Calculated properties

Q: What does r2SCAN give for Fe3HfZr2 (P4/mmm, tetragonal)?
A: The magnetic moment is 0.00 μB per atom.

Q: What does HSE06 give for Cu2HgSSe3Si (Pmn2_1, orthorhombic)?
A: The theoretical band gap is 1.28 eV.